Computed values

Ba$_{2}$TcO$_{3}$(OH)$_{2}$ (space group P2/m) was studied in r²SCAN, where its total spin moment per formula unit equals 0.00 μB. Within r²SCAN, the sodium cadmium actinium fluoride Na$_{2}$CdAcF$_{8}$ (space group Pmmm) is found to have a net magnetic moment of 1.00 μB per formula unit.